Calculated properties

Crystal & Symmetry & Functional & Elastic constant C44 [GPa] & Elastic constant C55 [GPa] & Elastic constant C66 [GPa] \\
\hline
Mg₂InVN₄ & Pmn2₁ & r2SCAN & 63.1 & 66.9 & 59.8 \\